Calculated properties

When AuTe2Br (Cmcm) is calculated with r²SCAN+rVV10, the total magnetic moment per formula unit is 0.00 μB.